First-principles data

According to PET-OMat-S (machine-learned potential), HfNb2TiC4 (space group P2/m) has a bulk elastic modulus of 261 GPa.

At the DFT-r2SCAN level, ordered Hf0.25Zr0.75O2 (space group I-42m) shows a bulk elastic modulus of 190 GPa.

According to DFT-r2SCAN, Ti2N on InAlAs2(110) has an energy per unit interface area of 1.24 J m⁻².

According to DFT-r2SCAN, Sn2Ti6S (space group P-62m) has a PDOS(EF) of titanium 3d orbitals per eV per atom of Ti of 1.02, a PDOS(EF) of tin 5s orbitals per eV per atom of Sn of 0.007, a PDOS(EF) of tin 5p orbitals per eV per atom of Sn of 0.13 and a PDOS(EF) of sulfur 3p orbitals per eV per atom of S of 0.027.

According to DFT-HSE06, interstitial H in TaON (space group C2/m) has a charge-state transition level (+1/−1) referenced to the VBM of 3.19 eV and a charge-state transition level (+1/−1) under the CBM of 0.18 eV.

At the DFT-r2SCAN level, Sn2Al3PdMg3 (space group P-62m) shows a DOS(EF) (with SOC) of 0.18 per eV per atom.

According to BLYP, WC-type hafnium monosulfide (+2.4% (11-20) biaxial strain) has an average volume per atom of 19 A^3/atom.

According to r2SCAN+rVV10 with HSE06 band edges, ordered Hg0.5Zn0.5Te (space group P-4m2) has a p-type Fermi-level pinning energy relative to the valence band maximum of -0.44 eV and an n-type pinning energy below the conduction band minimum of 0.04 eV.